First-principles data

K3 Nb2 O9 Ta1 in Amm2
functional: GGA-PBE
conventional cell volume: 398.8 Å³
number of atoms in the cell: 30

Cr1 Nb1 P1 in Pnma
functional: r²SCAN
unit cell volume (12 atoms): 163.7 Å³